{"formula": "Cu₃AgPO₂", "sg": "P1", "xc": "r²SCAN+rVV10", "V/N [Å³ per atom]": 12.8}
{"formula": "TlCeP₂S₆", "sg": "P2₁/c", "xc": "DFT (r2SCAN)", "formation enthalpy [eV atom⁻¹]": -0.97}
{"formula": "Sc₄Zr₃O₁₂", "sg": "P1", "case": "conduction electrons", "xc": "HSE06 + SOC", "absolute Seebeck coefficient S(T = 600 K) at doping level N = 1e+18 cm⁻³ [μV K⁻¹]": -740, "absolute Seebeck coefficient S(T = 600 K) at doping level N = 1e+19 cm⁻³ [μV K⁻¹]": -542, "absolute Seebeck coefficient S(T = 600 K) at doping level N = 1e+20 cm⁻³ [μV K⁻¹]": -344, "absolute Seebeck coefficient S(T = 600 K) at doping level N = 1e+21 cm⁻³ [μV K⁻¹]": -157}
{"formula": "TaPd₆Al", "sg": "P4/mmm", "case": "uniaxial [001] strain of +2%, laterally clamped", "xc": "SG4", "electronic DOS in a window of about ±0.2 eV centered on the Fermi energy [states/eV per atom]": 0.118, "energy relative to the unstrained structure [meV atom⁻¹]": 5.321, "uniaxial stress (+ tensile, − compressive) [GPa]": 5.819}
{"formula": "Y₆Al₂CN", "sg": "Fm3̄m", "xc": "DFT (r2SCAN)", "remark": "metallic, and in good metals electrons carry most of the heat", "bulk modulus divided by modulus of rigidity": 1.24, "longitudinal sound velocity [km/s]": 6.37, "vt [km/s]": 3.97, "average elastic wave velocity vm [km/s]": 4.38, "θD [K]": 461, "minimum phonon thermal conductivity [W/mK]": 1.0}
{"formula": "Be₄ZnSiC₄", "sg": "P4̄m2", "case": "(110) facet", "xc": "DFT (r2SCAN)", "specific surface energy [J/m²]": 0.98}
{"formula": "Y₆PdPtAg₄", "sg": "I4/mmm", "xc": "r²SCAN+SOC", "formation enthalpy [eV atom⁻¹]": -0.60}
{"formula": "Al₄P₃As", "sg": "R3̄m", "xc": "GFN1-xTB (tight binding)", "minimum optical phonon frequency ω_min at the Γ point (imaginary modes negative) [cm⁻¹]": 88.03}